Calculated properties

Within r2SCAN meta-GGA, RbCu3S2 (C2/m) is found to have a vibrational entropy (50 K) of 38.4 J/(mol K), a vibrational entropy (100 K) of 96.6 J/(mol K), a vibrational entropy (200 K) of 180.0 J/(mol K), a vibrational entropy (298 K) of 234.6 J/(mol K), a vibrational entropy (600 K) of 336.6 J/(mol K) and a vibrational entropy (1000 K) of 412.2 J/(mol K).

Within r2SCAN meta-GGA, γ-BiB3O6 (P21/c) is found to have a vibrational entropy (50 K) of 10 J/(mol K), a vibrational entropy (100 K) of 31 J/(mol K), a vibrational entropy (200 K) of 77 J/(mol K), a vibrational entropy (298 K) of 122 J/(mol K), a vibrational entropy (600 K) of 242 J/(mol K) and a vibrational entropy (1000 K) of 353 J/(mol K).

CrMgO4 (Cmcm) was studied in r2SCAN meta-GGA, where its vibrational entropy (50 K) equals 4.2 J/(mol K), its vibrational entropy (100 K) equals 21.6 J/(mol K), its vibrational entropy (200 K) equals 64.2 J/(mol K), its vibrational entropy (298 K) equals 101.4 J/(mol K), its vibrational entropy (600 K) equals 186.0 J/(mol K) and its vibrational entropy (1000 K) equals 256.8 J/(mol K).

Within r2SCAN meta-GGA, spinel SnInCuS4 (Imma) is found to have a vibrational entropy (50 K) of 23.1 J/(mol K), a vibrational entropy (100 K) of 70.7 J/(mol K), a vibrational entropy (200 K) of 155.4 J/(mol K), a vibrational entropy (298 K) of 217.0 J/(mol K), a vibrational entropy (600 K) of 333.2 J/(mol K) and a vibrational entropy (1000 K) of 420.7 J/(mol K).

CoNaRb2F6 (Immm) was studied in r2SCAN+U, where its vibrational entropy (50 K) equals 30 J/(mol K), its vibrational entropy (100 K) equals 97 J/(mol K), its vibrational entropy (200 K) equals 213 J/(mol K), its vibrational entropy (298 K) equals 298 J/(mol K), its vibrational entropy (600 K) equals 461 J/(mol K) and its vibrational entropy (1000 K) equals 586 J/(mol K).

V2CaO4 (C2221) was studied in r2SCAN+U, where its vibrational entropy (50 K) equals 2.8 J/(mol K), its vibrational entropy (100 K) equals 17.5 J/(mol K), its vibrational entropy (200 K) equals 66.5 J/(mol K), its vibrational entropy (298 K) equals 113.4 J/(mol K), its vibrational entropy (600 K) equals 218.4 J/(mol K) and its vibrational entropy (1000 K) equals 303.8 J/(mol K).

Within r2SCAN+rVV10, Bi4VTe7 (P-3m1) is found to have a vibrational entropy (50 K) of 121 J/(mol K), a vibrational entropy (100 K) of 274 J/(mol K), a vibrational entropy (200 K) of 464 J/(mol K), a vibrational entropy (298 K) of 580 J/(mol K), a vibrational entropy (600 K) of 787 J/(mol K) and a vibrational entropy (1000 K) of 940 J/(mol K).

C2H6NiO6 (P21/c) was studied in r2SCAN+U+rVV10, where its vibrational entropy (50 K) equals 15 J/(mol K), its vibrational entropy (100 K) equals 52 J/(mol K), its vibrational entropy (200 K) equals 134 J/(mol K), its vibrational entropy (298 K) equals 198 J/(mol K), its vibrational entropy (600 K) equals 352 J/(mol K) and its vibrational entropy (1000 K) equals 495 J/(mol K).

RbF·H2O (Pnma) was studied in r2SCAN meta-GGA, where its vibrational entropy (50 K) equals 20.0 J/(mol K), its vibrational entropy (100 K) equals 49.5 J/(mol K), its vibrational entropy (200 K) equals 91.5 J/(mol K), its vibrational entropy (298 K) equals 121.0 J/(mol K), its vibrational entropy (600 K) equals 181.5 J/(mol K) and its vibrational entropy (1000 K) equals 232.5 J/(mol K).

Within r2SCAN meta-GGA, HfS2O8 (Pnma) is found to have a vibrational entropy (50 K) of 14 J/(mol K), a vibrational entropy (100 K) of 50 J/(mol K), a vibrational entropy (200 K) of 120 J/(mol K), a vibrational entropy (298 K) of 182 J/(mol K), a vibrational entropy (600 K) of 323 J/(mol K) and a vibrational entropy (1000 K) of 449 J/(mol K).

Within r2SCAN meta-GGA, BaSF (C2/m) is found to have a vibrational entropy (50 K) of 11.7 J/(mol K), a vibrational entropy (100 K) of 36.0 J/(mol K), a vibrational entropy (200 K) of 75.3 J/(mol K), a vibrational entropy (298 K) of 102.3 J/(mol K), a vibrational entropy (600 K) of 152.7 J/(mol K) and a vibrational entropy (1000 K) of 190.2 J/(mol K).

ZnVO3 (P-1) was studied in r2SCAN+U, where its vibrational entropy (50 K) equals 5.0 J/(mol K), its vibrational entropy (100 K) equals 21.0 J/(mol K), its vibrational entropy (200 K) equals 58.0 J/(mol K), its vibrational entropy (298 K) equals 91.5 J/(mol K), its vibrational entropy (600 K) equals 165.5 J/(mol K) and its vibrational entropy (1000 K) equals 226.5 J/(mol K).

BaAl4As2O12 (I4/m) was studied in r2SCAN meta-GGA, where its vibrational entropy (50 K) equals 11 J/(mol K), its vibrational entropy (100 K) equals 44 J/(mol K), its vibrational entropy (200 K) equals 142 J/(mol K), its vibrational entropy (298 K) equals 249 J/(mol K), its vibrational entropy (600 K) equals 511 J/(mol K) and its vibrational entropy (1000 K) equals 735 J/(mol K).

Within r2SCAN meta-GGA, GaCa3As3 (Pnma) is found to have a vibrational entropy (50 K) of 23.1 J/(mol K), a vibrational entropy (100 K) of 81.2 J/(mol K), a vibrational entropy (200 K) of 177.8 J/(mol K), a vibrational entropy (298 K) of 242.2 J/(mol K), a vibrational entropy (600 K) of 361.2 J/(mol K) and a vibrational entropy (1000 K) of 449.4 J/(mol K).

Within r2SCAN meta-GGA, InF2 (C2/m) is found to have a vibrational entropy (50 K) of 10.5 J/(mol K), a vibrational entropy (100 K) of 28.8 J/(mol K), a vibrational entropy (200 K) of 62.4 J/(mol K), a vibrational entropy (298 K) of 87.6 J/(mol K), a vibrational entropy (600 K) of 136.5 J/(mol K) and a vibrational entropy (1000 K) of 174.0 J/(mol K).

MoO2 (R3m) was studied in r2SCAN+U+rVV10, where its vibrational entropy (50 K) equals 1.8 J/(mol K), its vibrational entropy (100 K) equals 6.9 J/(mol K), its vibrational entropy (200 K) equals 22.5 J/(mol K), its vibrational entropy (298 K) equals 39.9 J/(mol K), its vibrational entropy (600 K) equals 81.9 J/(mol K) and its vibrational entropy (1000 K) equals 117.6 J/(mol K). Measurements on MoO2 (P21/c) find a standard entropy of 46.46 J/(mol K) (single crystal, 298 K).

Within r2SCAN meta-GGA, Ba3ZnIr2O9 (P63/mmc) is found to have a vibrational entropy (50 K) of 36 J/(mol K), a vibrational entropy (100 K) of 117 J/(mol K), a vibrational entropy (200 K) of 267 J/(mol K), a vibrational entropy (298 K) of 382 J/(mol K), a vibrational entropy (600 K) of 618 J/(mol K) and a vibrational entropy (1000 K) of 802 J/(mol K).

Within r2SCAN+U, GaInCoO4 (Imma) is found to have a vibrational entropy (50 K) of 6.3 J/(mol K), a vibrational entropy (100 K) of 29.4 J/(mol K), a vibrational entropy (200 K) of 84.7 J/(mol K), a vibrational entropy (298 K) of 133.7 J/(mol K), a vibrational entropy (600 K) of 239.4 J/(mol K) and a vibrational entropy (1000 K) of 324.8 J/(mol K).

Within r2SCAN meta-GGA, AlFe6Ge (P4/mmm) is found to have a vibrational entropy (50 K) of 9.6 J/(mol K), a vibrational entropy (100 K) of 50.4 J/(mol K), a vibrational entropy (200 K) of 142.4 J/(mol K), a vibrational entropy (298 K) of 210.4 J/(mol K), a vibrational entropy (600 K) of 343.2 J/(mol K) and a vibrational entropy (1000 K) of 443.2 J/(mol K).

Within r2SCAN+rVV10, Au2TeS (Cm) is found to have a vibrational entropy (50 K) of 36.8 J/(mol K), a vibrational entropy (100 K) of 76.4 J/(mol K), a vibrational entropy (200 K) of 132.0 J/(mol K), a vibrational entropy (298 K) of 168.8 J/(mol K), a vibrational entropy (600 K) of 236.4 J/(mol K) and a vibrational entropy (1000 K) of 287.2 J/(mol K).

Within r2SCAN meta-GGA, AgPtF6 (P-1) is found to have a vibrational entropy (50 K) of 28.0 J/(mol K), a vibrational entropy (100 K) of 73.6 J/(mol K), a vibrational entropy (200 K) of 153.6 J/(mol K), a vibrational entropy (298 K) of 215.2 J/(mol K), a vibrational entropy (600 K) of 340.8 J/(mol K) and a vibrational entropy (1000 K) of 439.2 J/(mol K).

Within r2SCAN meta-GGA, IrYGe2 (Immm) is found to have a vibrational entropy (50 K) of 14.0 J/(mol K), a vibrational entropy (100 K) of 48.4 J/(mol K), a vibrational entropy (200 K) of 103.2 J/(mol K), a vibrational entropy (298 K) of 140.0 J/(mol K), a vibrational entropy (600 K) of 208.0 J/(mol K) and a vibrational entropy (1000 K) of 258.4 J/(mol K).

Within r2SCAN+U, GaMnCa2O5 (Pnma) is found to have a vibrational entropy (50 K) of 9.0 J/(mol K), a vibrational entropy (100 K) of 39.6 J/(mol K), a vibrational entropy (200 K) of 116.1 J/(mol K), a vibrational entropy (298 K) of 181.8 J/(mol K), a vibrational entropy (600 K) of 319.5 J/(mol K) and a vibrational entropy (1000 K) of 430.2 J/(mol K).

Eu2PdSi3 (P6/mmm) was studied in r2SCAN meta-GGA, where its vibrational entropy (50 K) equals 22.8 J/(mol K), its vibrational entropy (100 K) equals 70.8 J/(mol K), its vibrational entropy (200 K) equals 146.4 J/(mol K), its vibrational entropy (298 K) equals 199.2 J/(mol K), its vibrational entropy (600 K) equals 298.8 J/(mol K) and its vibrational entropy (1000 K) equals 374.4 J/(mol K).